r2SCAN run on hexagonal Y10Si3Sb3 in P-62m, hexagonal finished: mean interband ε2 from 800 to 2500 nm = 19
r2SCAN run on tetragonal Co3W in I4/mmm, tetragonal finished: mean interband ε2 from 800 to 2500 nm = 40